Computed values

Compound & Symmetry & Case & Theory & Result \\
\hline
Sc3PS2 & Immm & - & RPBE & DFT (RPBE) adsorption energy for N* 0.33 eV \\
MgCdSe2 & Cm & (010) surface, 4.3 Å film & HISS+SOC & conduction band minimum below the vacuum level 3.29 eV \\
N4 Sc3 Ta1(10-10) & P6$_{3}$/mmc, #194 & - & r2SCAN+rVV10 & E$_{vac}$ − E$_{F}$ 2.99 eV \\
Bi1 Mn1 Se5 Sn2 & Cmc2$_{1}$, #36 & - & r2SCAN+rVV10 & Mn spin moment magnitude (with SOC) 3.90 Bohr magnetons; net spin moment μ$_{S}$ from a spin-orbit calculation 4.05 μB per formula unit \\
N1 Ti1 V1 & P2$_{1}$/c, #14 & - & HSE & computed bandgap 0.00 eV \\
Ir1 Rb1 S2 & P6$_{3}$/mmc, #194 & - & HSE & E$_{form}$ -0.84 eV atom⁻¹ \\
Cu6 Sn2 Sr1 & P4/mmm, #123 & - & r²SCAN & bare intraband plasma frequency ħω_p 5.33 eV; lowest principal unscreened plasma frequency 5.02 eV; energy of the lowest-lying plasmon 12.61 eV; −ε′/ε″ (633 nm) 0.54; percentage of solar radiation absorbed by an opaque slab 35 %; light transmittance τ$_{v}$ of a 10 nm layer 28 % \\
Cr2 Hf1 Mg1 S6 & R3, #146 & - & r²SCAN & m$_{h}$ (∥ ab) 4.6 m0; hole effective mass along the c axis 1.5 m0 \\
Fe1 Ga2 Se4 & P-42m, #111 & at 600 K & r²SCAN & phonon frequency below which 50% of the heat is carried for a grain size of 100 nm 52 1/cm; phonon frequency below which 90% of the heat is carried for a grain size of 100 nm 103 1/cm \\
Au1 F2 Na1 & P6$_{3}$/mmc, #194 & - & PBEsol+D3(BJ) & E$_{form}$ -1.42 eV atom⁻¹ \\
Cr4 Cu1 S8 Sc1 & F-43m, #216 & - & r²SCAN & maximum local moment m$_{max}$ 2.80 Bohr magnetons; saturation magnetic polarisation J$_{s}$ 0.54 T; energy advantage of parallel spin alignment over the best alternative arrangement 6 meV per magnetic atom \\
As1 Mg1 P1 Sr2 & Cmc2$_{1}$, #36 & - & r2SCAN+rVV10 & elastic stiffness constant C$_{11}$ 103 GPa; elastic stiffness constant C$_{12}$ 28.0 GPa; elastic stiffness constant C$_{13}$ 27.5 GPa; elastic stiffness constant C$_{22}$ 78.5 GPa; elastic stiffness constant C$_{23}$ 33.9 GPa; elastic stiffness constant C$_{33}$ 58.9 GPa \\
Al1 As1 Cu1 O1 & P4/nmm, #129 & - & r²SCAN & Fermi-level DOS projected onto Cu 3d orbitals (per eV per Cu atom) 0.12; Fermi-level DOS projected onto Al 3p orbitals (per eV per Al atom) 0.060; Fermi-level DOS projected onto As 4s orbitals (per eV per As atom) 0.025; Fermi-level DOS projected onto As 4p orbitals (per eV per As atom) 0.43; Fermi-level DOS projected onto O 2p orbitals (per eV per O atom) 0.013 \\
Cu1 Ir7 & Fm-3m, #225 & -1% biaxial strain in the (001) plane & GGA-PBEsol & computed bandgap 0.00 eV \\
Hf2 Pd1 Sb3 & P-4m2, #115 & - & PBEsol + spin-orbit coupling & electron-phonon coupling parameter λ$_{ep}$ 0.53; relative contribution of the three lowest phonon branches to λ 28 %; T$_{c}$ 1.1 K; superconducting critical temperature T$_{c}$ (anisotropic calculation) 1.2 K; Tc (McMillan) 1.3 K; Allen–Dynes T$_{c}$ 1.3 K \\
F9 Ga2 Tl1 & P321, #150 & - & HSE & computed bandgap 5.32 eV \\